Compound  Symmetry  Theory  Result
ZrSn3S7Te  No. 156  r2SCAN+rVV10  unit cell volume (Z = 1) 289.3 Å³
Ti2VSi2Ge  Cmmm  GGA-PBEsol  unit cell volume 168.5 Å³; number of formula units Z 2
WPdTe3Se  P3m1  LDA  unit cell volume (Z = 1) 138.2 Å³
In4TeSeS2  P3m1  PBE+D3(BJ)  unit cell volume 231.4 Å³; number of atoms in the cell 8
scheelite-type CaWO4  -  vdW-DF-cx  unit cell volume (Z = 4) 308.6 Å³
Ca4PdO6  No. 167  r²SCAN  unit cell volume (hexagonal axes, 66 atoms) 834.2 Å³
Na2Te  Fm-3m  MS2  unit cell volume (Z = 4) 382.1 Å³; volume per atom 31.84 Å³
ordered Sn0.75Si0.25C  No. 215  PBEsol+D3(BJ)  unit cell volume 114.6 Å³; number of atoms in the cell 8; volume per atom 14.33 Å³
V5Co  No. 65  r²SCAN  unit cell volume (12 atoms) 151.2 Å³
Rb2SrCdSb2  No. 115  HSE  unit cell volume (6 atoms) 236.3 Å³
K2NiAs2  No. 71  GGA-PBE  unit cell volume 275.0 Å³; number of formula units Z 2
BaPdCuIn  No. 160  r²SCAN  unit cell volume (hexagonal axes) 309.5 Å³; number of formula units Z 3; volume per atom 25.79 Å³
Zn2SeS  No. 160  MACE-MPA-0 (machine-learned potential)  unit cell volume (hexagonal axes) 219.6 Å³; number of formula units Z 3
ThPdSn  F-43m  PET-OMat-S (machine-learned potential)  unit cell volume 314.1 Å³; number of formula units Z 4
LiBiO3  No. 161  rev-vdW-DF2  unit cell volume (hexagonal axes) 355.2 Å³; number of formula units Z 6; volume per atom 11.84 Å³
InGa3As3Sb  No. 156  r²SCAN  unit cell volume 205.8 Å³; number of atoms in the cell 8; volume per atom 25.73 Å³
Fe2TiGa  Fm-3m  OFR2  unit cell volume 191.2 Å³; number of formula units Z 4
KLa2PtO5  No. 127  r²SCAN  unit cell volume 284.2 Å³; number of formula units Z 2
Th5Ir2In4  No. 55  r²SCAN  unit cell volume (Z = 2) 581.2 Å³
MgNbVO2F8  No. 8  LDA+U  unit cell volume 356.6 Å³; number of atoms in the cell 26
TiSnPtTe6  No. 146  rev-vdW-DF2  unit cell volume (hexagonal axes) 766.9 Å³; number of atoms in the cell 27
Hf3Zr3RhSb2  P-62m  GGA-PBEsol  unit cell volume (9 atoms) 187.3 Å³; volume per atom 20.81 Å³
TiTaCr4  No. 216  MACE-MPA-0 (machine-learned potential)  unit cell volume 330.0 Å³; number of atoms in the cell 24; volume per atom 13.75 Å³
α-GaPO4  No. 152  GGA-PBE  unit cell volume (Z = 3) 244.8 Å³
Sr2HfTiO6  No. 4  r²SCAN  unit cell volume 258.4 Å³; number of formula units Z 2
Tl2Ba3I8  No. 1  r2SCAN+rVV10  unit cell volume (Z = 1) 560.6 Å³
Li2ZnSnTe4  No. 82  r2SCAN+rVV10  unit cell volume 494.9 Å³; number of atoms in the cell 16
CaFe3Al9  No. 12  r²SCAN  unit cell volume 396.2 Å³; number of formula units Z 2
GeScGaS4  No. 119  PET-MAD-S 1.6 (machine-learned potential)  unit cell volume 273.5 Å³; number of atoms in the cell 14
Al4SbPS3  No. 187  GGA-PBE  unit cell volume 189.9 Å³; number of formula units Z 1
Ba3Mn2Ni4As6  No. 139  r²SCAN  unit cell volume (Z = 2) 634.8 Å³; volume per atom 21.16 Å³
K2Lu2CuO5  P-3m1  r2SCAN+rVV10  unit cell volume 284.8 Å³; number of atoms in the cell 20